Computed values

- Zr4AlN2 in Cmcm: GGA-PBEsol volume 15 Å³/atom